Simulation summary

C₆H₂Cl₄ [P2₁/c, monoclinic] by r2SCAN+rVV10 => nearest neighbours (C–H) 1.08 Å, nearest neighbours (C–C) 1.38 Å, nearest neighbours (C–Cl) 1.71 Å
InCdCsCl₆ [P312, trigonal] by r2SCAN+rVV10 => formation energy -1.67 eV per atom